Simulation summary

- orthorhombic V₄Al (space group Fmmm, #69): DFT-PBEsol cell volume 266.7 Å³, number of formula units Z 4
- monoclinic Ta₂Te₂Se (space group C2/m, #12): r²SCAN+rVV10 unit cell volume 504.4 Å³, number of formula units Z 4
- RbAu (space group Fm-3m): DFT-PBEsol unit cell volume (Z = 4) 324.8 Å³, volume per atom 40.60 Å³
- Ta2Hf2GeSi (space group P4mm): r²SCAN+SOC volume of the unit cell 105.6 Å³, number of atoms in the cell 6
- CdPTe3 (space group C2/m): PBE+D3(BJ) unit cell volume (Z = 4) 598.7 Å³
- tetragonal BaRh₂SnAs (space group I4mm, #107): DFT-r2SCAN cell volume 234.3 Å³, number of atoms in the cell 10
- monoclinic WMoTe₄ (space group P2₁/m, #11): PBE+D3(BJ) unit-cell volume (12 atoms) 293.3 Å³
- SrTlGaP2 (space group C2/m): vdW-DF2 conventional cell volume (Z = 4) 571.6 Å³, volume per atom 28.58 Å³
- hexagonal indium nitride: DFT-r2SCAN unit cell volume (Z = 2) 62.37 Å³
- rhombohedral Ti₃Cu₃S₈ (space group R3̄m, #166): PET-MAD-S 1.6 (machine-learned potential) unit cell volume (hexagonal axes, 42 atoms) 744.4 Å³, volume per atom 17.72 Å³
- monoclinic KYSiSe₂S₂ (space group P2₁, #4): MACE-MPA-0 (machine-learned potential) cell volume V 384.2 Å³, number of atoms in the cell 14, volume per atom 27.44 Å³
- CaMnAl4SiO3(PO4)3(OH)5 (space group C2/m): r²SCAN+U unit-cell volume (140 atoms) 1319 Å³
- cubic NbTc₂As (space group Fm3̄m, #225): DFT-r2SCAN conventional cell volume 237.8 Å³, number of formula units Z 4
- trigonal polonium (space group P3₂21, #154): PBEsol+SOC (remark: doubtful: it relaxed to a cell whose proportions differ from the given one's by over 8%) cell volume V (3 atoms) 111.6 Å³
- monoclinic LiCu₅Al₆Te₁₂ (space group C2, #5): DFT-r2SCAN unit cell volume (Z = 2) 1328 Å³, volume per atom 27.66 Å³
- hexagonal Rb₂NaP (space group P6₃/mmc, #194): DFT-HSE06 volume of the unit cell (8 atoms) 273.1 Å³, volume per atom 34.14 Å³